First-principles data

DFT-HSE06 predicts that NiPtSi (#131) has a conventional cell volume (6 atoms) of 83.09 Å³ and a volume per atom of 13.85 Å³.
AM05 gives CaSrO<sub>2</sub> (#115) a volume of the conventional unit cell of 77.93 Å³ and a number of atoms in the cell of 4.
DFT-PBEsol gives Ni<sub>2</sub>ZrMg (#38) a volume of the conventional unit cell of 124.5 Å³, a number of formula units Z of 2 and a volume per atom of 15.56 Å³.
DFT-r2SCAN gives MoW<sub>3</sub> (#221) a unit cell volume (4 atoms) of 64.46 Å³.